Computed values

compound	space group	case	expt.	functional	result
InGa$_{7}$Bi$_{8}$	F$\bar{4}$3m, no. 216	-	-	r²SCAN+rVV10	ΔH$_{f}$ 0.01 eV per atom
Bi$_{2}$CuRuO$_{6}$	P2$_{1}$/c, no. 14	-	-	DFT (r2SCAN)	cell volume per atom 12.4 Å³/atom
chromium diarsenide	Cmc2$_{1}$, no. 36	-	-	DFT (r2SCAN)	energy relative to the C2/m phase 28.22 meV atom⁻¹
SrCuNb2O6F	I-4m2	-	-	DFT (r2SCAN)	effective mass of electrons 0.58 mₑ
Hf4Co2In5	P2/m	-	-	DFT (r2SCAN)	ΔH$_{f}$ -0.34 eV per atom
NiPt$_{6}$Ga$_{2}$	C2/m, no. 12	-	-	DFT (r2SCAN)	average atomic basin volume of nickel from Bader analysis 10.2 Å3; average atomic basin volume of platinum from Bader analysis 16.8 Å3; average atomic basin volume of gallium from Bader analysis 10.3 Å3
La8IrAg2	C2/m	-	-	DFT (r2SCAN)	Fermi-level DOS projected onto La 5d orbitals (per eV per La atom) 1.06; Fermi-level DOS projected onto La 4f orbitals (per eV per La atom) 0.11; Fermi-level DOS projected onto Ir 5d orbitals (per eV per Ir atom) 0.23; Fermi-level DOS projected onto Ag 4d orbitals (per eV per Ag atom) 0.060
I4$_{1}$/a BaWO$_{4}$(001)/I4/mmm Sr$_{2}$TiO$_{4}$(001) interface	-	-	-	r²SCAN+rVV10 with HSE06 band edges	valence band discontinuity ΔE$_{v}$ (positive if higher in the film) -1.71 eV; conduction band discontinuity ΔE$_{c}$ (positive if higher in the film) 0.968 eV
Gd$_{3}$FeO$_{6}$	Cmc2$_{1}$, no. 36	-	-	r²SCAN+U	electric field gradient V$_{zz}$ at Fe -5.17 ×10²¹ V/m²; EFG asymmetry parameter η at the Fe site 0.25
LaYZr$_{2}$	P4mm, no. 99	-	-	DFT (r2SCAN)	La 5d electron count per atom (filled states) 2.5; normalized first moment of the occupied La 5d projected density of states about E$_{F}$ -1.14 eV; La 4f electron count per atom (filled states) 0.1; normalized first moment of the occupied La 4f projected density of states about E$_{F}$ -0.69 eV; Y 4d electron count per atom (filled states) 2.0; normalized first moment of the occupied Y 4d projected density of states about E$_{F}$ -1.01 eV
Na3PTe4	I-43m	-	-	r²SCAN+rVV10	CIE 1976 lightness 62; CIELAB a* -1; CIE b* -4; C* value in CIELAB color space 4
CaSn$_{2}$S$_{5}$	Pmmn, no. 59	-	-	r²SCAN+rVV10	E$_{hull}$ 125 meV atom⁻¹; cohesive energy E$_{c}$ 3.95 eV per atom; theoretical density 3.39 g/cm³; SOC-corrected formation energy -0.885 eV per atom
PrNi$_{2}$Si$_{2}$	I4/mmm, no. 139	-	-	DFT (r2SCAN)	incompressibility 132 GPa
silver metagermanate	P2$_{1}$2$_{1}$2$_{1}$, no. 19	-	Ag2GeO3 (phase not stated): band gap = 1.8 eV	hybrid DFT (HSE06)	calculated VBM–CBM gap 1.31 eV
Tl2H2I3Br	Fmm2	-0.5% biaxial strain in the (001) plane	-	hybrid DFT (HSE06)	calculated VBM–CBM gap 2.87 eV
HfZrVNi	P4mm, no. 99	-	-	DFT-LDA	density of states within about 0.4 eV of the Fermi energy 1.373 states/eV per atom; largest atomic spin magnetic moment 0.000 μB